Simulation summary

[r²SCAN+U] MnPdIrO6 (P-31c): cell volume per atom = 10.8 Å³/atom
[r²SCAN+U] NaTi7V7O24(SO4) (P1): cell volume per atom = 11.7 Å³/atom
[r²SCAN+rVV10] Ba2Ti3Se8 (C2/m, monoclinic): cell volume per atom = 28.0 Å³/atom
[r2SCAN] YMg3Ag (P2_1/m, monoclinic): cell volume per atom = 23.4 Å³/atom
[r2SCAN] YBi7Zn16V8O48 (P1, triclinic): cell volume per atom = 12.9 Å³/atom
[PBEsol] RbKBa2Sb2 (P-6m2, hexagonal): cell volume per atom = 38.0 Å³/atom
[r2SCAN] Ca2PtIrO6 (C2/m, monoclinic): cell volume per atom = 11.4 Å³/atom
[r2SCAN] Li2MgPbSe3S (P1): cell volume per atom = 25.5 Å³/atom
[r²SCAN+U] KBa2CoO4 (I4/mmm, tetragonal): cell volume per atom = 17.0 Å³/atom
[r2SCAN] YNiRuGe2 (I-4m2, tetragonal): cell volume per atom = 16.7 Å³/atom
[SCAN+rVV10] CoIr3Sb4Te4 (R3, rhombohedral), +2.4% biaxial strain in the (0001) plane: cell volume per atom = 21.8 Å³/atom
[PET-OMAD-S (machine-learned potential)] Sc2B3C (Imm2, orthorhombic): cell volume per atom = 9.3 Å³/atom
[r2SCAN] V2Be (I4/mcm, tetragonal): cell volume per atom = 11.9 Å³/atom
[r2SCAN] CrNb4C2S4 (P2/m, monoclinic): cell volume per atom = 15.0 Å³/atom
[r2SCAN] NaCa2IO6 (P21/c): cell volume per atom = 12.7 Å³/atom
[r²SCAN+U] FrNiNbO2F4 (C2, monoclinic): cell volume per atom = 16.2 Å³/atom